Computed values

| Compound | Symmetry | Theory | Remark | Magnetic moment [μB/formula unit] |
|---|---|---|---|---|
| trigonal As2 Ca1 Mn2 | P-3m1 | MS-B86bl | not the ground state | 9.62 |
| C4H16Cl4FeN2 | P21/c | HSE06+D3(BJ) | another spin order may be lower | 4.00 |
| hexagonal La1 Pd5 | P6/mmm | GGA-PBEsol | - | 0.00 |
| hexagonal Co3 Fe1 | P-6m2 | r²SCAN | - | 8.05 |
| orthorhombic Sn4 Sr3 Zn4 | Immm | r2SCAN+rVV10 | - | 0.00 |
| rhombohedral Pd2 Se3 Tl1 | R-3m | r2SCAN+rVV10 | - | 0.00 |
| Mg8Rh5 | Fd-3m | r²SCAN | - | 0.00 |
| orthorhombic Cl1 O1 V1 | Pmmn | r2SCAN+D3(BJ) | other calculations of this phase find no net moment | 2.00 |
| Zr2TiC2 | C2/m | r²SCAN | - | 0.00 |
| rhombohedral Fe3 Zr1 | R-3m | r²SCAN | - | 6.0 |
| monoclinic Ce1 O4 Ta1 | P2_1/c | r²SCAN | the magnetic order is undecided | 1.00 |
| monoclinic B4 Ga2 La1 Nb3 | C2/m | r²SCAN | - | 0.00 |
| monoclinic Li1 P2 Sb1 Se6 | P2_1 | r²SCAN | - | 0.00 |
| rhombohedral Co3 Ir1 Nb1 Ta1 | R3m | GGA-PBEsol | doubtful; another spin order may be lower | 0.63 |
| NaNbTe2 | P63/mmc | r²SCAN | - | 0.00 |
| trigonal Fe1 Mn3 Sb4 | P-3m1 | GGA-PBE | - | 9.49 |
| rhombohedral Bi2 Fe1 In1 O6 | R3 | r2SCAN+U | - | 0.00 |
| tetragonal As4 Ga4 Te1 Zn1 | I-4 | r²SCAN | - | 0.00 |
| monoclinic Be1 Bi1 Cl5 | P2_1/c | r2SCAN+rVV10 | - | 0.00 |
| cubic Ga1 Mn2 W1 | Fm-3m | HSE | doubtful: the run may have ended in a false, metastable or unconverged electronic or spin state | 1.0 |
| ReNi2Si | Fm-3m | optB86b-vdW | doubtful | 0.48 |
| triclinic Au1 La8 O32 Ta7 | P1 | r²SCAN | - | 0.00 |
| rhombohedral As2 Co1 Mn2 Ni1 | R3m | r²SCAN | - | 7.03 |
| orthorhombic F2 H1 K1 | Cmc2_1 | r²SCAN | - | 0.00 |